According to r2SCAN+U, InNiAgF6 (space group P-31c) has a constant-volume heat capacity at 50 K of 52.2 J/(mol K), a constant-volume heat capacity at 100 K of 104.4 J/(mol K), a constant-volume heat capacity at 200 K of 168.3 J/(mol K), a constant-volume heat capacity at 298 K of 194.4 J/(mol K), a constant-volume heat capacity at 600 K of 216.0 J/(mol K) and a constant-volume heat capacity at 1000 K of 221.4 J/(mol K).